Calculated properties

With r2SCAN+rVV10, we obtain for Sc2BiTe in Pbcm a unit cell volume (Z = 4) of 422.4 Å³.

With r2SCAN meta-GGA, we obtain for orthorhombic NaHF2 (sodium acid fluoride) in Pnnm, #58 a volume of the unit cell of 85.60 Å³, a number of atoms in the cell of 8 and a volume per atom of 10.70 Å³.

Calculations on hexagonal-diamond germanium with AM05 yield a unit cell volume of 93.99 Å³ and a number of atoms in the cell of 4.

With PET-OMAD-S+D3(BJ) (machine-learned potential), we obtain for berndtite (stannic sulfide) in P-3m1, #164 a cell volume of 63.02 Å³, a number of formula units Z of 1 and a volume per atom of 21.01 Å³.

Calculations on orthorhombic divanadium pentoxide in Pmmn, #59 with HSE06 hybrid DFT (remark: doubtful: it relaxed to a cell whose proportions differ from the given one's by over 8%) yield a unit cell volume of 193.3 Å³ and a number of formula units Z of 2.

Calculations on monoclinic HfWSi2 in P2_1/m, #11 with r2SCAN+SOC yield a cell volume of 123.8 Å³ and a number of formula units Z of 2.

With PET-OMat-S (machine-learned potential), we obtain for rhombohedral CrNaSe2 in R-3m, #166 a cell volume (hexagonal axes, 12 atoms) of 253.6 Å³ and a volume per atom of 21.13 Å³.

With r2SCAN meta-GGA, we obtain for CsPbIBr2 in P4/mmm a unit cell volume (Z = 1) of 225.1 Å³ and a volume per atom of 45.02 Å³.

With optB88-vdW, we obtain for cubic AuMoZrHf in F-43m, #216 a conventional cell volume of 303.7 Å³ and a number of formula units Z of 4.

Calculations on trigonal ZnMnCaAs2 in P3m1, #156 with r2SCAN meta-GGA yield a cell volume (5 atoms) of 106.0 Å³.

With DFT (PBEsol), we obtain for monoclinic Mo3NbW4 in Cm, #8 a conventional cell volume of 251.9 Å³ and a number of atoms in the cell of 16.

Calculations on TiVBr6 in P-31m with rVV10 yield a cell volume of 225.4 Å³ and a number of atoms in the cell of 8.

Calculations on trigonal FeMnCsCl6 in P-31m, #162 with MACE-MPA-0 (machine-learned potential) yield a volume of the conventional unit cell (18 atoms) of 586.1 Å³.

With rVV10, we obtain for tetragonal NbTiS in P4/nmm, #129 a volume of the unit cell of 104.1 Å³ and a number of formula units Z of 2.

With PET-OMAD-S (machine-learned potential), we obtain for tetragonal NbHfCN in P4/mmm, #123 a volume of the unit cell of 45.01 Å³ and a number of atoms in the cell of 4.

With SCAN, we obtain for B2 TiCo a cell volume of 26.51 Å³, a number of formula units Z of 1 and a volume per atom of 13.26 Å³.